Simulation summary

At the r2SCAN level, Mg<sub>4</sub>MnTa<sub>3</sub>N<sub>8</sub> in R-3m shows an absolute value of the spin moment μ<sub>S</sub> at the Mn site (SOC included) of 3.84 Bohr magnetons and a spin contribution to the total magnetic moment with SOC of 4.36 μB per formula unit.
At the r2SCAN level, Co<sub>3</sub>Ir in Pm-3m shows an absolute value of the spin moment μ<sub>S</sub> at the Co site (SOC included) of 2.13 Bohr magnetons, an absolute value of the spin moment μ<sub>S</sub> at the Ir site (SOC included) of 0.81 Bohr magnetons and a spin contribution to the total magnetic moment with SOC of 6.92 μB per formula unit.
According to r2SCAN+rVV10, CuI<sub>2</sub>Br<sub>4</sub> in P1 has an absolute value of the spin moment μ<sub>S</sub> at the Cu site (SOC included) of 0.24 Bohr magnetons.
According to r2SCAN+rVV10, RbPu3I8 in R-3m has an absolute value of the spin moment μ<sub>S</sub> at the Pu site (SOC included) of 5.26 Bohr magnetons and a spin contribution to the total magnetic moment with SOC of 16.60 μB per formula unit.
According to r2SCAN+rVV10, Ag<sub>3</sub>OsCl<sub>8</sub> in C222 has an absolute value of the spin moment μ<sub>S</sub> at the Os site (SOC included) of 1.15 Bohr magnetons.
At the r2SCAN+rVV10 level, Fr<sub>4</sub>CrTe<sub>4</sub> in I-42m shows an absolute value of the spin moment μ<sub>S</sub> at the Cr site (SOC included) of 2.57 Bohr magnetons.
At the r2SCAN+U level, Sr2YBiCu2O7 in Ima2 shows an absolute value of the spin moment μ<sub>S</sub> at the Cu site (SOC included) of 0.59 Bohr magnetons.
At the r2SCAN level, InPuO4 in Cmmm shows an absolute value of the spin moment μ<sub>S</sub> at the Pu site (SOC included) of 2.56 Bohr magnetons.